DFT results

La2MnSi [Amm2] | r²SCAN+SOC | κ (magnetic hardness): 1.11 | upper bound on (BH)_max: 20 kJ/m³ | spin-only magnetisation: 0.32 T
FeNi6Sn [P-6m2] | r²SCAN+SOC | κ (magnetic hardness): 1.39 | upper bound on (BH)_max: 115 kJ/m³ | spin-only magnetisation: 0.76 T